DFT results

According to HSE06, boron incorporated on the germanium sublattice (B_Ge) in HgGeSb₂ (I4̄2d) (25% B doping) has a computed electronic gap between occupied and empty levels of 0.000 eV.